* LiYF4 (YLF) (I41/a, no. 88): DFT-PBEsol volume of the conventional unit cell 284.2 Å³, number of formula units Z 4